Task: estimate the r²SCAN result for Ca2Cu4As3P (#115).
Answer: resistivity times mean free path along worst axis 57.4 ×10⁻¹⁶ Ω m²

Q: What does HSE06 + SOC give for Si0.125Ge0.875/Si0.25Ge0.75 on Si0.25Ge0.75(001)?
A: The electron barrier from the first layer into the second is -0.058 eV, the hole barrier from the first layer into the second is 0.126 eV, the calculated first layer's gap is 0.856 eV and the calculated second layer's gap is 0.925 eV.

Q: What does r²SCAN give for Fr2KSmF6 (#225) (remark: 4f levels left out)?
A: The energy above hull is 0.0 meV/atom, the density is 5.60 g/cm³ and the formation energy with spin-orbit coupling is -3.521 eV/atom.

Q: What does PET-MAD-S 1.6 (machine-learned potential) give for PdAu4SnAs2 (Immm)?
A: The elastic Debye temperature is 97.95 K.